We ran r²SCAN on TiW5 (Cmmm) and found that its interband ε2 (3 eV) is 19 and its interband ε2 (5 eV) is 20. We ran r²SCAN on Ir3Ni (I4/mmm) and found that its interband ε2 (3 eV) is 18 and its interband ε2 (5 eV) is 7.1. We ran r²SCAN on InPd2Ti2 (P42/mnm) and found that its interband ε2 (0.5 eV) is 51, its interband ε2 (0.75 eV) is 46, its interband ε2 (1 eV) is 40, its interband ε2 (1.25 eV) is 43, its interband ε2 (1.5 eV) is 40 and its interband ε2 (2 eV) is 25. We ran r²SCAN on MoTaW (Fmm2) and found that its interband ε2 (0.5 eV) is 56, its interband ε2 (0.75 eV) is 38, its interband ε2 (1 eV) is 30, its interband ε2 (1.25 eV) is 31, its interband ε2 (1.5 eV) is 30 and its interband ε2 (2 eV) is 23. When DyPtGe (Pnma) is calculated with r²SCAN, the interband ε2 (3 eV) is 12 and the interband ε2 (5 eV) is 10. When NbNiCu (Immm) is calculated with r²SCAN, the interband ε2 (3 eV) is 19 and the interband ε2 (5 eV) is 8.7. When Au6Mg5 (Immm) is calculated with r²SCAN, the interband ε2 (0.5 eV) is 115, the interband ε2 (0.75 eV) is 55, the interband ε2 (1 eV) is 39, the interband ε2 (1.25 eV) is 28, the interband ε2 (1.5 eV) is 26 and the interband ε2 (2 eV) is 15. When BaGa2Ge2 (Cmcm) is calculated with r²SCAN, the interband ε2 (3 eV) is 22 and the interband ε2 (5 eV) is 6.9.